Calculated properties

## C10H10Na2O8S2 (P21/c)
r2SCAN+rVV10 shifted to the HSE06 gap results
long-wavelength refractive index: 1.75
optical permittivity ε_opt: 3.07
589 nm refractive index: 1.81
long-wavelength birefringence: 0.125
birefringence Δn at 589 nm: 0.155
Abbe number Vd: 17